| Formula | Theory | Remark | Hole barrier [eV] |
|---|---|---|---|
| film of amorphous Y0.9Nb0.1O1.6 on GaN | r2SCAN with hybrid band edges | a learned potential made the glass | 1.291 |
| crystalline PdV/amorphous Al2O3, with 4.5 O/nm² at the interface | r2SCAN with HSE06 band edges | a learned potential made the glass; doubtful | 3.454 |
| film of amorphous Hf0.8B0.2O1.9 on GaN | r2SCAN with hybrid band edges | a learned potential made the glass | 1.10 |
| largely disordered Zr3Rh/amorphous ZrO2, with 7 O/nm² at the interface | r2SCAN with HSE06 band edges | a learned potential made the glass; doubtful | 4.345 |